Computed values

hexagonal Rh₂Sr in P6₃/mmc, hexagonal / r²SCAN / volume-normalised absorption cross-section of a small spherical particle in water over 400–700 nm: 17 μm²/μm³ / volume-normalised absorption cross-section of a small spherical particle in water over 700–1350 nm: 4.7 μm²/μm³
AuInTe2 in I-42m, holes / r2SCAN + spin-orbit coupling / thermoelectric power at 900 K and a carrier density of 1e+18 cm⁻³: 737 uV/K / thermoelectric power at 900 K and a carrier density of 1e+19 cm⁻³: 544 uV/K / thermoelectric power at 900 K and a carrier density of 1e+20 cm⁻³: 346 uV/K / thermoelectric power at 900 K and a carrier density of 1e+21 cm⁻³: 156 uV/K
tetragonal FePb₂ in I4/mcm, tetragonal / PET-OMat-S (machine-learned potential) / lowest ω_opt(Γ) (< 0 if imaginary): 50.68 cm⁻¹
tetragonal Ag₂MgS₄Sn in P4̄2m, tetragonal, free carriers (electrons) / r2SCAN + spin-orbit coupling (remark: The undoped crystal's own electrons and holes change the coefficient by 10 μV/K or more up to 10¹⁸ per cm³ at 900 K, and the second set's often at heavier doping and lower temperature too. Those values hang on the gap, and on giving electrons and holes the same relaxation time. r2SCAN usually makes a gap too narrow. HSE06 gives these bands a gap of 1.58 eV) / thermoelectric power at room temperature and a carrier density of 1e+18 cm⁻³: -307 uV/K / thermoelectric power at room temperature and a carrier density of 1e+19 cm⁻³: -144 uV/K / thermoelectric power at room temperature and a carrier density of 1e+20 cm⁻³: -60 uV/K
rhombohedral Ca₃N₈NbTa₃ in R3̄m, rhombohedral / r²SCAN / real part of the relative permittivity at 633 nm: 6.2 / Im(ε) at 633 nm: 0.95
Ti10FeSb5 in C2 / PBEsol+DMFT / highest long-lived on-site d-electron moment in the paramagnetic (PM) phase: 0.894 Bohr magnetons / largest instantaneous d-electron local moment: 2.009 Bohr magnetons
Ag2BeSnSe4 in I-42m / GW (G0W0 from HSE06) / Z_VBM: 0.76 / quasiparticle weight at the conduction band minimum: 0.78
triclinic CoO₁₄S₂Te₂Y₂ in P1̄, triclinic / HSE / highest Co on-site moment magnitude within atom-centered spheres: 2.63 Bohr magnetons
tetragonal AsSr₂ in I4/mmm, tetragonal / r2SCAN+rVV10 (remark: without LO-TO splitting) / highest Γ-point phonon frequency: 158 cm⁻¹
CdP₂Si chalcopyrite / r2SCAN shifted to the HSE06 gap / calculated onset energy in excess of the band gap Eg: 0.69 eV / photon energy at which the direct absorption coefficient reaches 10 μm⁻¹: 3.17 eV / direct optical absorption coefficient α at λ = 589 nm: 0.00 per μm / ideal PCE at 0.5 μm absorber thickness (direct transitions only): 6.4 %
Ba2Pd6InP in R-3m / r²SCAN / calculated electronic band gap: 0.00 eV
tetragonal AlCuPt₂ in P4/mmm, tetragonal, holes / r2SCAN + spin-orbit coupling (remark: The undoped crystal's own electrons and holes change the coefficient by 10 μV/K or more up to 10²¹ per cm³ at 300 K, up to 10²¹ at 600 K and up to 10²¹ at 900 K, and the second set's often at heavier doping and lower temperature too. Those values hang on the overlap, and on giving electrons and holes the same relaxation time) / maximum power factor divided by relaxation time at room temperature: 1.2 ×10¹⁰ W/(m K² s) / maximum power factor divided by relaxation time at 600 K: 3.9 ×10¹⁰ W/(m K² s) / maximum power factor divided by relaxation time at 900 K: 6.6 ×10¹⁰ W/(m K² s)
tetragonal Au₂BaCa₂ in I4/mmm, tetragonal / r²SCAN / CIELAB lightness L*: 89 / CIELAB a*: -6 / CIE b*: 8 / chroma in the CIE L*a*b* colour space: 9
monoclinic AgMgTe₃Y in P2₁/m, monoclinic / HSE06 + spin-orbit coupling / undoped electrical conductivity over relaxation time along the best-conducting direction at 600 K: 0.0012 ×10¹⁸ per Ω m s / undoped electrical conductivity over relaxation time along the best-conducting direction at 900 K: 0.042 ×10¹⁸ per Ω m s / σ2/τ (undoped, 600 K): 0.00087 ×10¹⁸ per Ω m s / σ2/τ (undoped, 900 K): 0.026 ×10¹⁸ per Ω m s / undoped electrical conductivity over relaxation time along the third principal axis at 600 K: 0.00026 ×10¹⁸ per Ω m s / undoped electrical conductivity over relaxation time along the third principal axis at 900 K: 0.0084 ×10¹⁸ per Ω m s
KCuCl2 in R-3m / r2SCAN+rVV10 (remark: has imaginary modes; without LO-TO splitting) / highest Γ-point phonon frequency: 414 cm⁻¹
tetragonal O₄SrW in P4/nbm, tetragonal, interstitial hydrogen atom (Hᵢ), in the growth limit that most favours this defect / r2SCAN with HSE06 band edges / formation energy E_f of the defect with charge +1 for a Fermi level at the top of the valence band: -1.96 eV / formation energy E_f of the defect with charge 0 for a Fermi level at the top of the valence band: 2.25 eV / formation energy E_f of the defect with charge -1 for a Fermi level at the top of the valence band: 6.14 eV